orthorhombic In2Pa2S5 (space group Cmce) / r2SCAN+rVV10 / hull distance: 102 meV/atom / atomization energy per atom: 5.17 eV per atom / N(EF): 0.20 per eV per atom / unrenormalized Sommerfeld coefficient γ0: 4.32 mJ/(mol K²) / mass density: 6.43 g/cc / ΔEf with SOC: -1.347 eV per atom
tetragonal ZrFePd6 (space group P4/mmm) / r2SCAN / hull distance: 0.0 meV/atom / atomization energy per atom: 4.87 eV per atom / N(EF): 0.30 per eV per atom / unrenormalized Sommerfeld coefficient γ0: 5.60 mJ/(mol K²) / mass density: 10.71 g/cc
tetragonal Sr2Ir4ZnSb3 (space group P-4m2) / r2SCAN / hull distance: 27 meV/atom / atomization energy per atom: 4.68 eV per atom / N(EF): 0.57 per eV per atom / unrenormalized Sommerfeld coefficient γ0: 13.5 mJ/(mol K²) / mass density: 10.81 g/cc / ΔEf with SOC: -0.540 eV per atom
monoclinic TcAl4 (space group Cm) / r2SCAN / hull distance: 0.0 meV/atom / atomization energy per atom: 4.53 eV per atom / N(EF): 0.36 per eV per atom / unrenormalized Sommerfeld coefficient γ0: 4.25 mJ/(mol K²) / mass density: 4.52 g/cc; vs experiment: TcAl4 (phase not stated): density 4.723 g/cm³ (X-ray)
BiMoO4 (space group Cmcm) / r2SCAN / hull distance: 8 meV/atom / atomization energy per atom: 5.04 eV per atom / N(EF): 0.19 per eV per atom / unrenormalized Sommerfeld coefficient γ0: 2.76 mJ/(mol K²) / mass density: 7.54 g/cc / ΔEf with SOC: -1.751 eV per atom
rhombohedral SiB6 (space group R-3m) / r2SCAN / hull distance: 72 meV/atom / atomization energy per atom: 5.93 eV per atom / N(EF): 0.22 per eV per atom / unrenormalized Sommerfeld coefficient γ0: 3.64 mJ/(mol K²) / mass density: 2.38 g/cc; vs experiment: SiB6 (Pnnm): density 2.43 g/cm³ (ceramic, sintered)
monoclinic Mg2CuGa2 (space group C2/m) / r2SCAN / hull distance: 39 meV/atom / atomization energy per atom: 2.76 eV per atom / N(EF): 0.33 per eV per atom / unrenormalized Sommerfeld coefficient γ0: 3.95 mJ/(mol K²) / mass density: 4.77 g/cc
orthorhombic HfNiCu (space group Cmcm) / r2SCAN / hull distance: 0.0 meV/atom / atomization energy per atom: 5.35 eV per atom / N(EF): 0.46 per eV per atom / unrenormalized Sommerfeld coefficient γ0: 3.27 mJ/(mol K²) / mass density: 11.58 g/cc / ΔEf with SOC: -0.379 eV per atom
orthorhombic CoAsTe (space group Pmn21) / r2SCAN / hull distance: 15 meV/atom / atomization energy per atom: 3.50 eV per atom / N(EF): 0.16 per eV per atom / unrenormalized Sommerfeld coefficient γ0: 1.11 mJ/(mol K²) / mass density: 7.85 g/cc / ΔEf with SOC: -0.203 eV per atom
rhombohedral Ba2Pd6AlAs (space group R-3m) / r2SCAN / hull distance: 68 meV/atom / atomization energy per atom: 4.24 eV per atom / N(EF): 0.11 per eV per atom / unrenormalized Sommerfeld coefficient γ0: 2.6 mJ/(mol K²) / mass density: 7.68 g/cc
rhombohedral ZrTiN2 (space group R-3m) / r2SCAN / hull distance: 60 meV/atom / atomization energy per atom: 6.88 eV per atom / N(EF): 0.39 per eV per atom / unrenormalized Sommerfeld coefficient γ0: 3.68 mJ/(mol K²) / mass density: 6.43 g/cc
monoclinic W2Rh2Pt (space group C2/c) / r2SCAN / hull distance: 98 meV/atom / atomization energy per atom: 6.66 eV per atom / N(EF): 0.67 per eV per atom / unrenormalized Sommerfeld coefficient γ0: 7.95 mJ/(mol K²) / mass density: 17.3 g/cc / ΔEf with SOC: -0.153 eV per atom
Mn2Ga (space group I4/mmm) / r2SCAN / hull distance: 51 meV/atom / atomization energy per atom: 3.24 eV per atom / N(EF): 0.82 per eV per atom / unrenormalized Sommerfeld coefficient γ0: 5.79 mJ/(mol K²) / mass density: 6.85 g/cc; vs experiment: Mn2Ga (tetragonal DO22, I4/mmm): Sommerfeld coefficient 15.99 mJ/(mol K²) (polycrystal, fit below 5 K; sample contains unknown impurity, low-temperature specific heat)
rhombohedral MgAu4Zn2Sn (space group R-3m) / r2SCAN / hull distance: 84 meV/atom / atomization energy per atom: 2.93 eV per atom / N(EF): 0.30 per eV per atom / unrenormalized Sommerfeld coefficient γ0: 5.76 mJ/(mol K²) / mass density: 12.18 g/cc / ΔEf with SOC: -0.232 eV per atom
monoclinic KMoBr6 (space group C2/c) / r2SCAN+U+rVV10 / hull distance: 106 meV/atom / N(EF): 0.09 per eV per atom / unrenormalized Sommerfeld coefficient γ0: 1.68 mJ/(mol K²) / mass density: 4.15 g/cc
V3Al (space group P21/m) / r2SCAN / hull distance: 111 meV/atom / atomization energy per atom: 4.57 eV per atom / N(EF): 0.80 per eV per atom / unrenormalized Sommerfeld coefficient γ0: 7.56 mJ/(mol K²) / mass density: 5.37 g/cc
rhombohedral Co3Zn2 (space group R-3m) / r2SCAN / hull distance: 86 meV/atom / atomization energy per atom: 3.38 eV per atom / N(EF): 0.55 per eV per atom / unrenormalized Sommerfeld coefficient γ0: 6.55 mJ/(mol K²) / mass density: 8.70 g/cc
tetragonal AmOBr (space group P4/nmm) / r2SCAN / hull distance: 0.0 meV/atom / atomization energy per atom: 4.91 eV per atom / N(EF): 0.31 per eV per atom / unrenormalized Sommerfeld coefficient γ0: 2.16 mJ/(mol K²) / mass density: 8.56 g/cc / ΔEf with SOC: -2.820 eV per atom; vs experiment: formation enthalpy -887 kJ/mol (298 K)
TaNb10 (space group C2/m) / r2SCAN / hull distance: 0.0 meV/atom / atomization energy per atom: 6.57 eV per atom / N(EF): 1.38 per eV per atom / unrenormalized Sommerfeld coefficient γ0: 35.9 mJ/(mol K²) / mass density: 9.30 g/cc / ΔEf with SOC: -0.002 eV per atom
hexagonal NbPtGa (space group P-6m2) / r2SCAN / hull distance: 87 meV/atom / atomization energy per atom: 5.62 eV per atom / N(EF): 0.55 per eV per atom / unrenormalized Sommerfeld coefficient γ0: 3.87 mJ/(mol K²) / mass density: 12.58 g/cc / ΔEf with SOC: -0.632 eV per atom
tetragonal YMoMnSi2 (space group I-4m2) / r2SCAN / hull distance: 47 meV/atom / atomization energy per atom: 5.05 eV per atom / N(EF): 0.52 per eV per atom / unrenormalized Sommerfeld coefficient γ0: 6.10 mJ/(mol K²) / mass density: 5.74 g/cc
tetragonal LaRh2SnSb (space group P4/nmm) / r2SCAN / hull distance: 0.0 meV/atom / atomization energy per atom: 5.03 eV per atom / N(EF): 0.53 per eV per atom / unrenormalized Sommerfeld coefficient γ0: 6.20 mJ/(mol K²) / mass density: 8.96 g/cc / ΔEf with SOC: -0.906 eV per atom
trigonal TiTa2Se4S2 (space group P3m1) / r2SCAN+rVV10 / hull distance: 95 meV/atom / atomization energy per atom: 5.34 eV per atom / N(EF): 0.40 per eV per atom / unrenormalized Sommerfeld coefficient γ0: 8.46 mJ/(mol K²) / mass density: 6.62 g/cc / ΔEf with SOC: -1.060 eV per atom
cubic ScZrRhPd (space group F-43m) / r2SCAN / hull distance: 58 meV/atom / atomization energy per atom: 5.65 eV per atom / N(EF): 0.77 per eV per atom / unrenormalized Sommerfeld coefficient γ0: 7.28 mJ/(mol K²) / mass density: 8.09 g/cc
triclinic YbCdP2O7 (space group P-1) / r2SCAN / hull distance: 56 meV/atom / atomization energy per atom: 5.24 eV per atom / N(EF): 0.32 per eV per atom / unrenormalized Sommerfeld coefficient γ0: 8.4 mJ/(mol K²) / mass density: 5.69 g/cc / ΔEf with SOC: -2.535 eV per atom
orthorhombic Ag2Se (space group Cmcm) / r2SCAN / hull distance: 51 meV/atom / atomization energy per atom: 2.84 eV per atom / N(EF): 0.10 per eV per atom / unrenormalized Sommerfeld coefficient γ0: 0.69 mJ/(mol K²) / mass density: 8.48 g/cc; vs experiment: Ag2Se (P212121): cohesive energy 2.91 eV per atom (heats of formation), density 8 g/cm³
AuGeSb (space group C2) / r2SCAN+rVV10 / hull distance: 7 meV/atom / atomization energy per atom: 3.58 eV per atom / N(EF): 0.03 per eV per atom / unrenormalized Sommerfeld coefficient γ0: 0.21 mJ/(mol K²) / mass density: 8.91 g/cc / ΔEf with SOC: -0.029 eV per atom
tetragonal CaCoNiAs2 (space group I-4m2) / r2SCAN / hull distance: 1 meV/atom / atomization energy per atom: 4.10 eV per atom / N(EF): 0.37 per eV per atom / unrenormalized Sommerfeld coefficient γ0: 4.35 mJ/(mol K²) / mass density: 6.25 g/cc
Y2Pd2Al3 (space group C2/m) / r2SCAN / hull distance: 40 meV/atom / atomization energy per atom: 4.72 eV per atom / N(EF): 0.57 per eV per atom / unrenormalized Sommerfeld coefficient γ0: 9.45 mJ/(mol K²) / mass density: 5.76 g/cc
monoclinic Sc8C2O (space group C2/m) / r2SCAN / hull distance: 91 meV/atom / atomization energy per atom: 5.42 eV per atom / N(EF): 0.43 per eV per atom / unrenormalized Sommerfeld coefficient γ0: 11.0 mJ/(mol K²) / mass density: 3.31 g/cc
tetragonal CrPt4Cu3 (space group I4/mmm) / r2SCAN / hull distance: 9 meV/atom / atomization energy per atom: 4.99 eV per atom / N(EF): 0.57 per eV per atom / unrenormalized Sommerfeld coefficient γ0: 10.80 mJ/(mol K²) / mass density: 15.51 g/cc / ΔEf with SOC: -0.238 eV per atom
orthorhombic SrAg5Ga7 (space group Imm2) / r2SCAN / hull distance: 79 meV/atom / atomization energy per atom: 2.88 eV per atom / N(EF): 0.27 per eV per atom / unrenormalized Sommerfeld coefficient γ0: 8.2 mJ/(mol K²) / mass density: 7.66 g/cc